First-principles data

Crystal	Symmetry	Case	Functional	Electron-phonon coupling constant
BiSc<sub>3</sub>Se<sub>2</sub>	C2/c	-	linear response in r²SCAN	0.55
MgAl<sub>4</sub>Ti<sub>5</sub>N<sub>10</sub>	P3m1	spin-orbit: if heavy	linear response in r²SCAN	1.00
TiMo<sub>2</sub>C<sub>2</sub>	R-3m	-	linear response in PBEsol	0.70
YCu<sub>2</sub>	Imma	-	linear response in PBEsol	0.38